First-principles data

compound & symmetry & case & experiment & theory & computed VBM–CBM gap [eV] \\
\hline
rhombohedral ZnGaInO4 & R3m, no. 160 & +1% biaxial strain in the (10-10) plane & unstrained ZnGaInO4 (phase not stated): band gap 3.4 eV & DFT-PBEsol & 1.1 \\
hexagonal CuNiTa & P-6m2, no. 187 & - & - & DFT-r2SCAN & 0.0 \\